Calculated properties

When MgGaAlTe2Se2 in P1 is calculated with r²SCAN+rVV10, the electrons per atom (filled shells, Te 5p) is 4.5, the band centre from the valence band top (filled shells, Te 5p) is -1.80 eV, the electrons per atom (filled shells, Se 4p) is 4.7 and the band centre from the valence band top (filled shells, Se 4p) is -2.43 eV.
When YbRe<sub>3</sub>O<sub>12</sub> in P6<sub>3</sub>/m is calculated with DFT-r2SCAN, the electrons per atom (filled shells, Yb 5d) is 1.1, the band centre from the valence band top (filled shells, Yb 5d) is -3.48 eV, the electrons per atom (filled shells, Yb 4f) is 13, the band centre from the valence band top (filled shells, Yb 4f) is -1.27 eV, the electrons per atom (filled shells, Re 5d) is 3.8 and the band centre from the valence band top (filled shells, Re 5d) is -4.15 eV.
We ran DFT-r2SCAN on ScZrPdZn in P4mm and found that its electrons per atom (filled shells, Sc 3d) is 1.9, its band centre from the Fermi level (filled shells, Sc 3d) is -2.02 eV, its electrons per atom (filled shells, Zr 4d) is 3.3, its band centre from the Fermi level (filled shells, Zr 4d) is -2.01 eV, its electrons per atom (filled shells, Pd 4d) is 9.2 and its band centre from the Fermi level (filled shells, Pd 4d) is -3.80 eV.
We ran DFT-r2SCAN on Sr<sub>2</sub>Cu<sub>4</sub>GaSn<sub>3</sub> in P-4m2 and found that its electrons per atom (filled shells, Sn 5s) is 1.6, its band centre from the Fermi level (filled shells, Sn 5s) is -7.46 eV, its electrons per atom (filled shells, Sn 5p) is 3.4 and its band centre from the Fermi level (filled shells, Sn 5p) is -2.53 eV.
When MgTiRhGa in F-43m is calculated with DFT-r2SCAN, the electrons per atom (filled shells, Ti 3d) is 3.0, the band centre from the valence band top (filled shells, Ti 3d) is -1.45 eV, the electrons per atom (filled shells, Rh 4d) is 8.4, the band centre from the valence band top (filled shells, Rh 4d) is -2.65 eV, the electrons per atom (filled shells, Ga 4s) is 1.3 and the band centre from the valence band top (filled shells, Ga 4s) is -7.08 eV.
We ran DFT-r2SCAN on SrAgInSn<sub>2</sub> in I-4m2 and found that its electrons per atom (filled shells, Ag 4d) is 9.8, its band centre from the Fermi level (filled shells, Ag 4d) is -5.17 eV, its electrons per atom (filled shells, In 5s) is 1.2, its band centre from the Fermi level (filled shells, In 5s) is -6.16 eV, its electrons per atom (filled shells, In 5p) is 2.2 and its band centre from the Fermi level (filled shells, In 5p) is -4.01 eV.
When K<sub>2</sub>AgPbCl<sub>5</sub> in Cmc2<sub>1</sub> is calculated with r²SCAN+rVV10, the electrons per atom (filled shells, K 3p) is 6.0, the band centre from the valence band top (filled shells, K 3p) is -12.37 eV, the electrons per atom (filled shells, Ag 4d) is 9.9, the band centre from the valence band top (filled shells, Ag 4d) is -1.83 eV, the electrons per atom (filled shells, Pb 6s) is 2.0 and the band centre from the valence band top (filled shells, Pb 6s) is -6.54 eV.
When TiGaAl in Cmcm is calculated with DFT-r2SCAN, the electrons per atom (filled shells, Ti 3d) is 3.0, the band centre from the Fermi level (filled shells, Ti 3d) is -1.38 eV, the electrons per atom (filled shells, Ga 4s) is 1.1, the band centre from the Fermi level (filled shells, Ga 4s) is -6.35 eV, the electrons per atom (filled shells, Ga 4p) is 2.3 and the band centre from the Fermi level (filled shells, Ga 4p) is -3.13 eV.
We ran DFT-r2SCAN on BaAg<sub>2</sub>Ga<sub>5</sub> in Immm and found that its electrons per atom (filled shells, Ga 4p) is 2.2 and its band centre from the Fermi level (filled shells, Ga 4p) is -3.32 eV.
When stannite Cu2ZnGeSe4 in I-42m is calculated with DFT-r2SCAN, the electrons per atom (filled shells, Cu 3d) is 9.8, the band centre from the valence band top (filled shells, Cu 3d) is -2.08 eV, the electrons per atom (filled shells, Zn 3d) is 10, the band centre from the valence band top (filled shells, Zn 3d) is -7.54 eV, the electrons per atom (filled shells, Ge 4s) is 1.4 and the band centre from the valence band top (filled shells, Ge 4s) is -10.21 eV.
We ran r²SCAN+U on YNi4Au3O12 in Im-3 and found that its electrons per atom (filled shells, O 2p) is 5.0 and its band centre from the Fermi level (filled shells, O 2p) is -3.49 eV.
We ran r²SCAN+rVV10 on TlYGeTe<sub>3</sub> in P2<sub>1</sub>/m and found that its electrons per atom (filled shells, Ge 4p) is 2.3, its electrons per atom (filled shells, Te 5s) is 1.7, its band centre from the valence band top (filled shells, Te 5s) is -10.77 eV, its electrons per atom (filled shells, Te 5p) is 4.4 and its band centre from the valence band top (filled shells, Te 5p) is -2.16 eV.
We ran r²SCAN+rVV10 on La<sub>4</sub>InBiO in Cmcm and found that its electrons per atom (filled shells, In 5p) is 2.3, its band centre from the Fermi level (filled shells, In 5p) is -1.08 eV, its electrons per atom (filled shells, Bi 6s) is 1.6, its band centre from the Fermi level (filled shells, Bi 6s) is -10.88 eV, its electrons per atom (filled shells, Bi 6p) is 3.7 and its band centre from the Fermi level (filled shells, Bi 6p) is -2.45 eV.
When NaAsI<sub>3</sub> in C2/m is calculated with r²SCAN+rVV10, the electrons per atom (filled shells, As 4s) is 1.9, the band centre from the valence band top (filled shells, As 4s) is -10.30 eV, the electrons per atom (filled shells, As 4p) is 2.9, the electrons per atom (filled shells, I 5p) is 5.3 and the band centre from the valence band top (filled shells, I 5p) is -1.55 eV.
When K<sub>3</sub>Ce<sub>2</sub>DySe<sub>6</sub> in C2/m is calculated with r²SCAN+rVV10, the electrons per atom (filled shells, K 3p) is 6.0, the band centre from the valence band top (filled shells, K 3p) is -14.38 eV, the electrons per atom (filled shells, Ce 5d) is 1.7, the electrons per atom (filled shells, Ce 4f) is 1.2, the band centre from the valence band top (filled shells, Ce 4f) is -0.21 eV and the electrons per atom (filled shells, Dy 5d) is 1.8.
We ran r²SCAN+rVV10 on PaHCl in R-3m and found that its electrons per atom (filled shells, Cl 3p) is 5.1 and its band centre from the Fermi level (filled shells, Cl 3p) is -5.10 eV.
When BiMn<sub>2</sub>Cl<sub>8</sub> in P-1 is calculated with r²SCAN+U+rVV10, the electrons per atom (filled shells, Bi 6s) is 2.0, the band centre from the valence band top (filled shells, Bi 6s) is -9.40 eV, the electrons per atom (filled shells, Bi 6p) is 1.8, the electrons per atom (filled shells, Mn 3d) is 5.1, the band centre from the valence band top (filled shells, Mn 3d) is -3.53 eV and the electrons per atom (filled shells, Cl 3p) is 5.5.
When Li<sub>3</sub>Mg<sub>2</sub>IrO<sub>6</sub> in C2/m is calculated with DFT-r2SCAN, the electrons per atom (filled shells, Ir 5d) is 6.4, the band centre from the valence band top (filled shells, Ir 5d) is -4.54 eV, the electrons per atom (filled shells, O 2p) is 5.2 and the band centre from the valence band top (filled shells, O 2p) is -3.59 eV.
When Cs<sub>2</sub>Sb<sub>4</sub>O<sub>11</sub> in C2/m is calculated with DFT-r2SCAN, the electrons per atom (filled shells, Cs 5p) is 6.0, the band centre from the valence band top (filled shells, Cs 5p) is -5.72 eV, the electrons per atom (filled shells, Sb 5s) is 0.7, the band centre from the valence band top (filled shells, Sb 5s) is -7.82 eV, the electrons per atom (filled shells, Sb 5p) is 1.1 and the band centre from the valence band top (filled shells, Sb 5p) is -4.26 eV.
When GdAlO3 perovskite in Pnma is calculated with DFT-r2SCAN, the electrons per atom (filled shells, O 2p) is 5.0 and the band centre from the valence band top (filled shells, O 2p) is -2.09 eV.
When LaAgGa2 in Cmcm is calculated with DFT-r2SCAN, the electrons per atom (filled shells, La 5d) is 2.3, the band centre from the Fermi level (filled shells, La 5d) is -2.41 eV, the electrons per atom (filled shells, La 4f) is 0.2, the band centre from the Fermi level (filled shells, La 4f) is -1.69 eV, the electrons per atom (filled shells, Ag 4d) is 9.7 and the band centre from the Fermi level (filled shells, Ag 4d) is -5.21 eV.
We ran r²SCAN+rVV10 on CaBi<sub>2</sub>Sb in P4/mmm and found that its electrons per atom (filled shells, Bi 6s) is 1.9, its band centre from the Fermi level (filled shells, Bi 6s) is -10.97 eV, its electrons per atom (filled shells, Bi 6p) is 3.4, its band centre from the Fermi level (filled shells, Bi 6p) is -2.83 eV, its electrons per atom (filled shells, Sb 5s) is 1.9 and its band centre from the Fermi level (filled shells, Sb 5s) is -9.00 eV.
When Ba<sub>3</sub>Pd<sub>3</sub>Sn<sub>2</sub> in Pnma is calculated with DFT-r2SCAN, the electrons per atom (filled shells, Ba 5p) is 6.0, the band centre from the Fermi level (filled shells, Ba 5p) is -14.11 eV, the electrons per atom (filled shells, Pd 4d) is 9.5, the band centre from the Fermi level (filled shells, Pd 4d) is -2.95 eV, the electrons per atom (filled shells, Sn 5s) is 1.6 and the band centre from the Fermi level (filled shells, Sn 5s) is -7.37 eV.
When Ti<sub>4</sub>CuSnN<sub>2</sub> in P-6m2 is calculated with DFT-r2SCAN, the electrons per atom (filled shells, Sn 5p) is 2.8, the band centre from the Fermi level (filled shells, Sn 5p) is -4.30 eV, the electrons per atom (filled shells, N 2p) is 4.1 and the band centre from the Fermi level (filled shells, N 2p) is -5.63 eV.